DFT results

Task: estimate the r²SCAN result for PrNiGe3 (space group No. 65).
Answer: Vzz at the Ni nucleus -4.11 ×10²¹ V/m², electric field gradient asymmetry η at the nickel nucleus 0.06, Ni NQCC (absolute value) 16.1 MHz and max. NQR freq. (Ni) 8.06 MHz